Computed values

Formula	Symmetry	Functional	Result
Mg5SrN4	P-3m1, no. 164	DFT-r2SCAN	crystallographic density Dx 3.43 g/cm³; formation energy with respect to competing phases 82 meV per atom; cohesive energy per atom 3.77 eV atom⁻¹
CrPd2O5	C2/m, no. 12	DFT-r2SCAN	crystallographic density Dx 4.70 g/cm³; formation energy with respect to competing phases 85 meV per atom; cohesive energy per atom 4.29 eV atom⁻¹
TcRb2I6	P2_1/c, no. 14	r2SCAN+rVV10	crystallographic density Dx 4.81 g/cm³; formation energy with respect to competing phases -55 meV per atom; cohesive energy per atom 2.83 eV atom⁻¹
Pt2Ga7Si	P-4m2	DFT-r2SCAN	crystallographic density Dx 8.54 g/cm³; cohesive energy per atom 3.86 eV atom⁻¹; N(EF) 0.355 per eV per atom